Computed values

Q: What does HSE give for LiCdInSe3 (Cm) (+1% biaxial strain in the (010) plane)?
A: The theoretical energy gap is 1.96 eV.

Task: estimate the r²SCAN result for a (001)-oriented surface of tetragonal Rb$_2$LaTi$_2$O$_6$F (I4/mmm).
Answer: surface energy 0.14 J/m2

Task: estimate the r²SCAN result for monoclinic Zr$_2$Ni$_2$Si (C2/c).
Answer: bare Drude plasma energy 3.00 eV, unscreened plasma energy (minimum over polarisation directions) 2.64 eV, lowest plasmon excitation energy 16.90 eV, −ε$_1$/ε$_2$ at 633 nm 0.19, solar absorptance of an opaque sample 41 % and VLT (10 nm film) 29 %

Task: estimate the r2SCAN+SOC result for monoclinic ordered MgHf$_{0.5}$Ti$_{0.5}$N$_2$ (P2/m) (remark: The undoped crystal's own electrons and holes change the coefficient by 10 μV/K or more up to 10¹⁸ per cm³ at 900 K, and the second set's often at heavier doping and lower temperature too. Those values hang on the gap, and on giving electrons and holes the same relaxation time. r2SCAN usually makes a gap too narrow. HSE06 gives these bands a gap of 1.54 eV).
Answer: n$_i$ at 600 K 1.3e+16 cm⁻³ and n$_i$ at 900 K 5.3e+17 cm⁻³

Task: estimate the r²SCAN result for cubic strontium fluorotitanate (SrTiF$_6$) (Fm$\bar{3}$m).
Answer: K/G 2.70, longitudinal speed of sound 5.51 km s⁻¹, transverse speed of sound 2.74 km s⁻¹, Debye-averaged speed of sound 3.08 km s⁻¹, T$_D$ 339 K and minimum phonon thermal conductivity 0.84 W/(m·K)

Task: estimate the r2SCAN+rVV10 with HSE06 band edges result for a native Sr interstitial (Sr$_\text{i}$) in monoclinic ordered SrSe$_{0.25}$S$_{0.75}$ (C2/m) (remark: further charges may be stable).
Answer: unpaired electron number in the q = +2 state 0.00 and unpaired electron number in the q = +1 state 1

Q: What does r2SCAN+rVV10 give for rhombohedral C$_3$H$_9$AlO$_9$ (R$\bar{3}$)?
A: The m$_h$ (∥ ab) is 8.1 m_0.

Task: estimate the r2SCAN+rVV10 result for tetragonal Y$_5$BTe$_4$ (I4).
Answer: imaginary dielectric function ε$_2$ (interband only) at 0.5 eV 8.0, imaginary dielectric function ε$_2$ (interband only) at 0.75 eV 3.0, imaginary dielectric function ε$_2$ (interband only) at 1 eV 2.4, imaginary dielectric function ε$_2$ (interband only) at 1.25 eV 2.6, imaginary dielectric function ε$_2$ (interband only) at 1.5 eV 6.3 and imaginary dielectric function ε$_2$ (interband only) at 2 eV 5.5

Task: estimate the r2SCAN+rVV10 result for Rb2Bi2S3F2 (C2/m).
Answer: electric field gradient V$_{zz}$ at Rb -3.43 ×10²¹ V/m², EFG asymmetry parameter η at the Rb site 0.12, Rb quadrupolar coupling constant C$_Q$ (absolute value) 11.1 MHz, max. NQR freq. (Rb) 5.55 MHz, electric field gradient V$_{zz}$ at Bi 28.2 ×10²¹ V/m² and EFG asymmetry parameter η at the Bi site 0.00

Task: estimate the GGA-PBEsol result for monoclinic ZnAlGaSe$_2$Te$_2$ (C2) (remark: without LO-TO splitting).
Answer: maximum zone-center phonon frequency (no LO-TO splitting) 336 1/cm

Task: estimate the HSE result for tetragonal Ir$_2$CoGa (P4/mmm) (remark: not the ground state).
Answer: theoretical energy gap 0.00 eV

Q: What does r2SCAN, of the electrons alone, at long wavelengths give for rhombohedral MgGa$_2$Se$_2$S$_2$ (R$\bar{3}$m)?
A: The optical birefringence is 0.134 and the refractive index is 2.395.

Task: estimate the r²SCAN result for tetragonal Sc$_5$Pd$_4$Sn (P4/mmm).
Answer: intensity reflection coefficient at 450 nm 33 %, intensity reflection coefficient at 550 nm 44 %, intensity reflection coefficient at 633 nm 52 % and intensity reflection coefficient at 650 nm 55 %

Q: What does HSE give for H in an interstitial position (H$_\text{i}$) in tetragonal Ba$_2$HfSe$_2$S$_2$ (I4/mmm)?
A: The (0/+1) donor level above the valence band is 1.41 eV and the (0/+1) donor level below the conduction band is 0.00 eV.

Task: estimate the r2SCAN+rVV10 result for triclinic C$_6$H$_8$BaN$_6$O$_8$ (P$\bar{1}$).
Answer: electron effective mass m* 6.70 m_0

Task: estimate the r2SCAN+rVV10 result for monoclinic AgZnCl$_3$ (C2/c).
Answer: hole effective mass at 3 degrees from the direction perpendicular to the ab plane 4.8 m_0, hole effective mass m$_h$* at 3° from [100] 7.1 m_0 and hole eff. mass (b direction) 9.6 m_0

Q: What does r2SCAN+rVV10 give for monoclinic C$_2$H$_8$N$_{10}$O$_4$ (P2$_1$/c)?
A: The 2p orbital population per C atom (occupied states) is 2.1, the DOS-weighted average of E − E$_{VBM}$ over occupied C 2p states is -5.36 eV, the 1s orbital population per H atom (occupied states) is 0.4, the DOS-weighted average of E − E$_{VBM}$ over occupied H 1s states is -7.79 eV, the 2p orbital population per O atom (occupied states) is 4.6 and the DOS-weighted average of E − E$_{VBM}$ over occupied O 2p states is -3.75 eV.

Q: What does HSE give for tetragonal Ba$_2$Zr$_6$BCl$_{17}$ (I4/m)?
A: The theoretical lowest direct bandgap is 1.78 eV and the theoretical band gap in the presence of spin-orbit coupling is 1.73 eV.

Task: estimate the GGA-PBEsol result for zinc monoxide (ZnO) (strained +4.5% in shear between [0001] and [1$\bar{1}$00]).
Answer: strain-induced change in total energy 2.672 meV per atom and shear component of the stress tensor 1.595 GPa

Q: What does r²SCAN give for tetragonal La$_2$MgAu$_3$Ga$_4$ (P$\bar{4}$m2)?
A: The volume per atom is 21.1 Å³/atom.

Q: What does r²SCAN give for KSr3IrO6 (R-3c)?
A: The E$_{hull}$ is 0.0 meV per atom, the cohesive energy is 5.00 eV/atom, the D$_{calc}$ is 6.00 g/cm³ and the spin-orbit-corrected formation energy per atom is -2.248 eV/atom.

Task: estimate the r²SCAN result for tetragonal Fe$_7$Al (I4/mmm).
Answer: d ln μ/d ln V of the magnetic moment μ 0.60

Task: estimate the r²SCAN result for Rb2Se3O7 (P-1).
Answer: E$_{hull}$ 0.0 meV per atom, cohesive energy 3.60 eV/atom and D$_{calc}$ 3.73 g/cm³

Task: estimate the r²SCAN result for monoclinic Sr$_2$Pd$_6$In (C2/m).
Answer: volume-normalised absorption cross-section of a small spherical particle in water over 400–700 nm 21 μm²/μm³ and volume-normalised absorption cross-section of a small spherical particle in water over 700–1350 nm 5.8 μm²/μm³